Calculated properties

r²SCAN predicts that Sn4PbTe5 (R-3m) has a volume of the unit cell (hexagonal axes, 30 atoms) of 985.7 Å³.
PBEsol predicts that Hg2Mg3Se3Te2 (Cm) has a unit cell volume (20 atoms) of 591.8 Å³.
r²SCAN gives Nb3TaO10 (Pm) a cell volume V of 241.2 Å³ and a number of formula units Z of 1.
r²SCAN gives MnLi2Cl4 (Imma) a conventional cell volume of 573.2 Å³, a number of atoms in the cell of 28 and a volume per atom of 20.47 Å³.
r²SCAN+U predicts that BeMn3O4 (I-42m) has a cell volume (Z = 2) of 179.7 Å³ and a volume per atom of 11.23 Å³.
r²SCAN+D4 predicts that C5H5FBrN (P2_1/m) has a unit-cell volume (26 atoms) of 317.9 Å³.
PBEsol predicts that B3 magnesium telluride has a unit cell volume of 266.5 Å³ and a number of formula units Z of 4.
BEEF-vdW gives Ta2Ca3O3S4 (P6_3) a cell volume V of 462.5 Å³ and a number of atoms in the cell of 24.
Stillinger-Weber (force field) predicts that HgCdS2 (Cm) has a unit cell volume of 399.7 Å³ and a number of formula units Z of 4.
PET-OMat-S+D3(BJ) (machine-learned potential) gives HfTi2SiC4 (P3m1) a unit-cell volume (8 atoms) of 102.9 Å³.
r²SCAN gives Cu5Ir3 (P4mm) a volume of the conventional unit cell of 101.7 Å³, a number of formula units Z of 1 and a volume per atom of 12.72 Å³.
HSE06 gives AgSc2Mg (Fm-3m) a cell volume V (16 atoms) of 343.4 Å³.
MACE-MPA-0 (machine-learned potential) gives Co2ZrSi2 (I4/mmm) a unit-cell volume (Z = 2) of 135.8 Å³ and a volume per atom of 13.58 Å³.
r²SCAN gives Ga9Co2La3 (Immm) a cell volume of 533.1 Å³ and a number of formula units Z of 2.
r²SCAN gives K2Rb3CsAs2 (P3m1) a conventional cell volume of 333.3 Å³ and a number of formula units Z of 1.
HSE06 gives In3GaNAs3 (P3m1) a conventional cell volume (Z = 1) of 188.5 Å³.
r²SCAN+rVV10 gives gallium monoiodide (GaI) (Cmcm) a unit cell volume of 251.2 Å³ and a number of formula units Z of 4.
r²SCAN predicts that ScVO3 (P6_3/mmc) has a unit cell volume (Z = 2) of 116.9 Å³ and a volume per atom of 11.69 Å³.
PET-OMat-S (machine-learned potential) predicts that TaSiC2 (R3m) has a conventional cell volume (hexagonal axes) of 148.9 Å³ and a number of atoms in the cell of 12.
PBE predicts that AuGa2 (Fm-3m) has a cell volume V of 239.5 Å³ and a number of formula units Z of 4.
PBEsol gives Co2Y2O3S3 (P-4m2) a volume of the unit cell (Z = 1) of 145.5 Å³.
r²SCAN gives Pt2Pd6Ni (C2/m) a unit cell volume (18 atoms) of 263.9 Å³.
PBEsol predicts that aluminum antimonide (AlSb) (Pa-3) has a unit-cell volume of 424.9 Å³ and a number of atoms in the cell of 16.
PBEsol gives In2MoSbO8 (Cmmm) a unit-cell volume (Z = 2) of 293.7 Å³.